| compound | space group | functional | states at the Fermi level [per eV per atom] |
|---|---|---|---|
| Bi2Ta3S6 | P6_3/mcm | r²SCAN | 0.30 |
| Hf5Mn4Cu | P4/mmm | r²SCAN | 0.87 |
| Ac3Pt4Si2 | C2/m | r²SCAN | 0.55 |
| MgCu3Ga3 | R-3 | r²SCAN | 0.22 |